Calculated properties

orthorhombic BaLaAgSe$_3$ (barium lanthanum silver selenide) [Cmcm, no. 63] by r2SCAN+rVV10 => splitting of the top two valence bands 0.00 eV
orthorhombic TiSnO$_4$ (titanium tin oxide) [Cmmm, no. 65] by r2SCAN => splitting of the top two valence bands 0.54 eV